{"formula": "monoclinic SrP3", "sg": "#12", "xc": "r2SCAN meta-GGA", "volume of the conventional unit cell [Å³]": 717.8, "number of formula units Z": 8}
{"formula": "Mg4GeSiO8", "sg": "P3m1", "xc": "DFT (PBEsol)", "conventional cell volume [Å³]": 150.3, "number of atoms in the cell": 14}
{"formula": "SiSn", "sg": "F-43m", "xc": "PET-OMAD-S (machine-learned potential)", "volume of the conventional unit cell [Å³]": 215.3, "number of formula units Z": 4, "volume per atom [Å³]": 26.91}
{"formula": "tetragonal ordered GaI0.8Br0.2", "sg": "#79", "xc": "r2SCAN+rVV10", "volume of the unit cell [Å³]": 669.4, "number of atoms in the cell": 20}